Hf₄MnPd₁₅ in P4/mmm, #123 by DFT (r2SCAN) -> site-resolved magnetic moment (Mn) 4.28 Bohr magnetons
Rb2Cm3O6 in C2/m by DFT (r2SCAN) -> formation energy per atom including spin-orbit coupling -2.788 eV per atom, N(E_F) with SOC 0.75 per eV per atom
HfTa₄Si₃ (1 0 1) surface in I4/mcm, #140, 9.0 Å film by r2SCAN+SOC (remark: doubtful: it includes the strain energy of another functional's geometry) -> surface energy γ 2.06 J/m^2
ZrPd₂Hg in Fmmm, #69 by DFT (PBEsol) -> atomic volume 17.0 Å3/atom
La₅Ni in Cm, #8 by DFT (r2SCAN) -> saturation magnetization 0.006 T, spin polarization of the density of states at the Fermi level 3 %
CsAu₂F₇ in C2/c, #15 by DFT (r2SCAN) -> VB1–VB2 splitting 0.00 eV
trigonal HfS₂(0001) on top of orthorhombic CaSc₂O₄(100) by r2SCAN+rVV10 with HSE06 band edges -> valence band step from CaSc₂O₄ to HfS₂ -0.91 eV, conduction band step from CaSc₂O₄ to HfS₂ -4.26 eV
Ba₃RuN₃ in P6₃/m, #176 by hybrid DFT (HSE06) -> max abs(m) in Ru atomic spheres 0.72 Bohr magnetons, max abs(m) in N atomic spheres 0.20 Bohr magnetons
orthorhombic Sr₂ScGaO₅, Li on the Sr site (Li_Sr), in the growth that favours it most by r2SCAN with HSE06 band edges (remark: further charges may be stable) -> ΔE_f(q = 0) with the Fermi energy at the VBM 2.12 eV, ΔE_f(q = -1) with the Fermi energy at the VBM 2.97 eV
MgZn3O4 in Pmn21, electrons by HSE06+SOC -> largest ratio of power factor to scattering time at 300 K 2.2 ×10¹⁰ W/(m K² s), largest ratio of power factor to scattering time at 600 K 6.2 ×10¹⁰ W/(m K² s), largest ratio of power factor to scattering time at 900 K 11 ×10¹⁰ W/(m K² s)
UCo4B in P6/mmm by DFT (r2SCAN) -> magnetization M 0.22 Bohr magnetons per atom
Ga₂Te₂Se in Cc, #9 by r2SCAN+rVV10 shifted to the HSE06 gap -> RI at 589 nm (30° from the c axis) 3.27, refractive index at 589 nm for light polarized along b 3.37, refractive index at 589 nm in a direction 59° from the a axis 3.71
NaCu2NbS4 in Ama2, holes by HSE06+SOC -> thermopower at 600 K for a doping level of 1e+18 cm⁻³ 752 μV/K, thermopower at 600 K for a doping level of 1e+19 cm⁻³ 553 μV/K, thermopower at 600 K for a doping level of 1e+20 cm⁻³ 356 μV/K, thermopower at 600 K for a doping level of 1e+21 cm⁻³ 165 μV/K
C15H20BrNO3 in P21 by r2SCAN+rVV10 -> avg. Bader charge (C) 0.14 e, avg. Bader charge (H) 0.09 e, avg. Bader charge (O) -1.05 e, avg. Bader charge (N) -0.78 e, avg. Bader charge (Br) -0.09 e
Ba₂In₂O₅ (barium indate) in P4/mmm, #123 by DFT (r2SCAN) -> 11 component of the elastic stiffness tensor in Voigt notation 169 GPa, 12 component of the elastic stiffness tensor in Voigt notation 148 GPa, 13 component of the elastic stiffness tensor in Voigt notation 59.3 GPa, 33 component of the elastic stiffness tensor in Voigt notation 140 GPa, 44 component of the elastic stiffness tensor in Voigt notation 41.7 GPa, 66 component of the elastic stiffness tensor in Voigt notation 80.1 GPa
MnTa4C2S4 in P2/m by DFT (r2SCAN) -> formation energy -1.02 eV per atom
SrRu₀.₂₅Ti₀.₇₅O₃ in Pm3̄m, #221, disordered solid solution by DFT (r2SCAN) -> formation energy -3.11 eV per atom
Y₂TaPdS₆ in Pnma, #62 by r2SCAN+rVV10 -> density 5.16 g/cm^3, formation energy ΔE_cp relative to the most competing phases 38 meV/atom, crystal binding energy relative to isolated atoms 5.63 eV per atom
InGa5As3Sb3 in Pm, neutral Sb vacancy (next to 4 Ga), 24-atom cell by SCAN+rVV10 -> computed HOMO-LUMO gap 0.000 eV
a-SiO₂/largely crystalline HfO₂ stack with a dipole layer of 75% Zr/25% Nd oxide by DFT (r2SCAN) (remark: a learned potential made the glass) -> threshold voltage shift -0.208 V, thickness gain 2.674 Å, formation energy E_f per cation (crystalline oxide reference) 0.177 eV
Pb2AlTaO6 in Fm-3m, -2% biaxial strain in the (001) plane by hybrid DFT (HSE06) -> computed minimum direct energy gap 3.558 eV, strain energy per atom 10.02 meV/atom, ⟨σ_∥⟩ (tension positive) -6.659 GPa
Mg₂In₂Te₅ in P3̄m1, #164 by DFT (r2SCAN) -> density 5.08 g/cm^3, formation energy ΔE_cp relative to the most competing phases 32 meV/atom, crystal binding energy relative to isolated atoms 2.88 eV per atom
Co₅Ni₂Si₂Ge₂ in P3m1, #156 by MACE-MPA-0 (machine-learned potential) -> formation energy -0.30 eV per atom
Bi2RuO6 in C2/m by DFT (r2SCAN) -> 11 component of the elastic stiffness tensor in Voigt notation 135 GPa, 12 component of the elastic stiffness tensor in Voigt notation 88.1 GPa, 13 component of the elastic stiffness tensor in Voigt notation 70.3 GPa, 22 component of the elastic stiffness tensor in Voigt notation 301 GPa, 23 component of the elastic stiffness tensor in Voigt notation 88.3 GPa, 33 component of the elastic stiffness tensor in Voigt notation 167 GPa
PdSc₇W₁₂O₄₈ in P1, #1 by DFT (r2SCAN) -> computed energy gap 1.10 eV
Bi₂O₂S (bismuth oxysulfide) in Pnnm, #58, +0.5% uniaxial strain along [001] by hybrid DFT (HSE06) -> longest S–X distance (X = first-shell neighbor) 3.909 Å
Y₃CuO₅ in P2₁/m, #11 by DFT (r2SCAN) -> computed energy gap 2.62 eV
NiCu₄Zn₁₅ in P4/mmm, #123 by DFT (r2SCAN) -> ε_2 at 3 eV excluding the intraband (Drude) term 12, ε_2 at 5 eV excluding the intraband (Drude) term 5.5
Ag₄Al₃ in Cm, #8 by DFT (r2SCAN) -> ε_2 at 0.5 eV excluding the intraband (Drude) term 125, ε_2 at 0.75 eV excluding the intraband (Drude) term 81, ε_2 at 1 eV excluding the intraband (Drude) term 53, ε_2 at 1.25 eV excluding the intraband (Drude) term 39, ε_2 at 1.5 eV excluding the intraband (Drude) term 30, ε_2 at 2 eV excluding the intraband (Drude) term 18
ZrCo₃Al₂ in P4/mmm, #123 by HISS -> density of states within about 0.2 eV of the Fermi energy 0.285 states/eV per atom
BaB₆ (barium hexaboride) in Pm3̄m, #221 by r2SCAN+SOC (remark: The undoped crystal's own electrons and holes change the coefficient by 10 μV/K or more up to 10¹⁹ per cm³ at 300 K, up to 10²⁰ at 600 K and up to 10²⁰ at 900 K, and the second set's often at heavier doping and lower temperature too. Those values, of which some even have their sign reversed, hang on the gap, and on giving electrons and holes the same relaxation time. r2SCAN usually makes a gap too narrow. HSE06 gives these bands a gap of 0.40 eV) -> intrinsic Seebeck coefficient at 300 K 7 μV/K, intrinsic Seebeck coefficient at 600 K -1 μV/K, intrinsic Seebeck coefficient at 900 K -11 μV/K
Ge3Si13 in P1, holes by r2SCAN+SOC (remark: The undoped crystal's own electrons and holes change the coefficient by 10 μV/K or more up to 10¹⁹ per cm³ at 900 K, and the second set's often at heavier doping and lower temperature too. Those values hang on the gap, and on giving electrons and holes the same relaxation time. r2SCAN usually makes a gap too narrow. HSE06 gives these bands a gap of 1.06 eV) -> thermopower at 600 K for a doping level of 1e+18 cm⁻³ 580 μV/K, thermopower at 600 K for a doping level of 1e+19 cm⁻³ 391 μV/K, thermopower at 600 K for a doping level of 1e+20 cm⁻³ 204 μV/K, thermopower at 600 K for a doping level of 1e+21 cm⁻³ 59 μV/K